Ti3Mo2Cu (space group P4/mmm)
functional: PET-OMat-S (machine-learned potential)
cell volume (Z = 1): 93.10 Å³
volume per atom: 15.52 Å³

PtPdAl2 (space group Fm-3m)
functional: r²SCAN
cell volume (Z = 4): 228.5 Å³

RbNaPb2O3 (space group R32)
functional: r²SCAN
cell volume (hexagonal axes): 453.8 Å³
number of formula units Z: 3

LaCo2In2B (space group P4/mmm)
functional: PBEsol
cell volume: 101.0 Å³
number of atoms in the cell: 6

Zr2Si3C5 (space group R3m)
functional: PET-OMat-S (machine-learned potential)
cell volume (hexagonal axes): 385.2 Å³
number of atoms in the cell: 30
volume per atom: 12.84 Å³

FeCN3H6S2 (space group C2/c)
functional: r²SCAN+rVV10
cell volume (Z = 4): 625.6 Å³

Mg4ZrSiO8 (space group C2/m)
functional: PBE
cell volume: 314.2 Å³
number of atoms in the cell: 28

BiSbTe3 (space group P2/m)
functional: PET-OMat-S+D3(BJ) (machine-learned potential)
cell volume: 329.8 Å³
number of atoms in the cell: 10

ZrRhAu (space group I4mm)
functional: N12
cell volume: 104.1 Å³
number of formula units Z: 2

LuSnO (space group P4/nmm)
functional: HSE12s
cell volume (6 atoms): 116.3 Å³
volume per atom: 19.38 Å³

MnWB4 (space group Immm)
functional: HISS
remark: doubtful
cell volume: 104.7 Å³
number of atoms in the cell: 12

NaHgSb (space group P4/nmm)
functional: PET-OMat-S (machine-learned potential)
cell volume (6 atoms): 172.4 Å³

NaLi2BiBr6 (space group R3)
functional: HSE06
cell volume (hexagonal axes): 858.7 Å³
number of formula units Z: 3

Lu3NbN4 (space group Cmmm)
functional: r²SCAN
cell volume (Z = 2): 198.0 Å³

LiHfCuP2 (space group P3m1)
functional: LDA
cell volume: 73.50 Å³
number of formula units Z: 1
volume per atom: 14.70 Å³

Zn5Se3Te2 (space group R3m)
functional: HSE06
cell volume (hexagonal axes): 763.7 Å³
number of formula units Z: 3
volume per atom: 25.46 Å³